Calculated properties

L21 Rh2MnGe | r2SCANh | unit cell volume 219.0 Å³ | number of atoms in the cell 16
alpha-PbF2 (Pnma) | r2SCAN meta-GGA | unit-cell volume 190.5 Å³ | number of formula units Z 4 | volume per atom 15.88 Å³